Ta2CoIrSn2 (space group No. 6) / r2SCAN / single-crystal elastic constant C46: -3.0 GPa
MgIrSn4 (space group No. 140) / r2SCAN / real part of the relative permittivity at 633 nm: 2.8 / imaginary part of the dielectric function at 633 nm: 26
ScGaS3 (space group No. 62), conduction-band electrons / HSE06 with spin–orbit coupling / thermopower S with 1e+18 carriers/cm³ at 600 K: -720 μV/K / thermopower S with 1e+19 carriers/cm³ at 600 K: -522 μV/K / thermopower S with 1e+20 carriers/cm³ at 600 K: -325 μV/K / thermopower S with 1e+21 carriers/cm³ at 600 K: -139 μV/K
ordered Zr2In0.5Ga0.5 (space group No. 124) / r2SCAN / DOS at the Fermi level: 0.92 per eV per atom
PuMnRuSi2 (space group No. 119) / r2SCAN / calculated Eg: 0.00 eV
CoTeSe (space group P3m1) / r²SCAN+rVV10 / Co 3d PDOS per atom integrated over occupied states: 7.9 / normalized first moment of the occupied Co 3d projected density of states about EF: -1.70 eV / Te 5s PDOS per atom integrated over occupied states: 1.9 / normalized first moment of the occupied Te 5s projected density of states about EF: -11.50 eV / Te 5p PDOS per atom integrated over occupied states: 4.1 / normalized first moment of the occupied Te 5p projected density of states about EF: -3.35 eV
La3Ni4Zn7 (space group No. 12) / r2SCAN / bare Drude plasma energy: 3.29 eV / smallest principal value of unscreened ħω_p: 2.53 eV / lowest plasmon energy: 12.79 eV / quasi-static Q_LSPR (−ε1/ε2) at 633 nm: 0.33 / solar absorptance of an opaque sample: 36 % / daylight transmittance of a 10 nm film: 23 %
Te4O9 (space group No. 148) / r²SCAN+rVV10 / ω_max: 815 cm^-1 / frequency of the highest longitudinal optical (LO) mode at the Γ point: 810 cm^-1 / DOS-weighted average phonon frequency ωav: 360 cm^-1 / θD (from mean phonon frequency): 690 K / maximum phonon gap width Δω_max: 65 cm^-1 / energy of zero-point lattice vibrations: 66.9 meV per atom
CoRuIr3 (space group No. 12) / r²SCAN with spin–orbit coupling / m_orb(Ru) for M ∥ b: -0.003 μ_B
La2AuSi2 (space group No. 12) / r2SCAN / density of states at the Fermi level with spin-orbit coupling: 0.49 per eV per atom
Sr2Rh3As2 (space group No. 12) / r2SCAN / mean Sr Bader volume: 19.0 Å³ / mean Rh Bader volume: 21.8 Å³ / mean As Bader volume: 21.1 Å³
Cs2RbOs3O12 (space group No. 166) / r2SCAN / calculated Eg: 0.00 eV
LiTlReBr6 (space group P-31c) / r²SCAN+rVV10 / energy above the convex hull: 60 meV per atom / atomisation energy per atom: 3.13 eV atom⁻¹ / density: 5.23 g cm⁻³ / formation energy with SOC: -0.785 eV atom⁻¹
Li2NiSnO4 (space group No. 119) / r²SCAN+U / effective mass of holes in the a–b plane: 1.0 m_e / mh* (∥ c): 13 m_e
MoNi3Pt (space group P-1) / r2SCAN / Pt local moment: 0.07 μ_B
ZnO (zinc oxide) (space group No. 216), under uniaxial strain of +2.4% in the [001] direction, other dimensions fixed / HSE06 / calculated Eg: 2.31 eV [observed: unstrained ZnO (zinc blende, F-43m): band gap 3.27 eV]
NiRu2Ir6 (space group No. 12) / r2SCAN / absorption cross section per unit volume of a small sphere in water from 400 to 700 nm: 6.7 μm²/μm³ / absorption cross section per unit volume of a small sphere in water from 700 to 1350 nm: 1.7 μm²/μm³
Li2Ni(PO4)2 (space group No. 8) / HSE06 / largest absolute integrated magnetization in any Ni atomic sphere: 1.83 μ_B / largest absolute integrated magnetization in any O atomic sphere: 0.42 μ_B
Rb2NpSi3O9 (space group No. 176) / r²SCAN+U / mean atoms-in-molecules (AIM) charge on Rb: 0.89 e / mean atoms-in-molecules (AIM) charge on Np: 2.69 e / mean atoms-in-molecules (AIM) charge on Si: 3.32 e / mean atoms-in-molecules (AIM) charge on O: -1.60 e
Y3Al5O12 (YAG) (space group No. 230), He interstitial migration, garnet, net charge 0 / HSE06 / migration barrier along [1 -1 1]: 1.02 eV
RhP3O9 (space group No. 9) / r2SCAN / B/G ratio: 1.57 / longitudinal elastic wave velocity (vl): 6.19 km s⁻¹ / shear sound velocity: 3.64 km s⁻¹ / mean acoustic wave velocity: 4.03 km s⁻¹ / characteristic Debye temperature Θ: 521 K / κL,min: 1.4 W m⁻¹ K⁻¹
YHfIn6 (space group P4/mmm) / r2SCAN / reflectivity at 450 nm: 62 % / reflectivity at 550 nm: 66 % / reflectivity at 633 nm: 65 % / reflectivity at 650 nm: 65 %
VCoPt6 (space group No. 123) / r2SCAN / largest spin magnetic moment in an atom-centered sphere: 2.35 μ_B
SrGa3Sn (space group No. 44) / r2SCAN / CIELAB lightness L*: 81 / redness (a*): 1 / yellowness (b*): -3 / CIELAB chroma C*: 3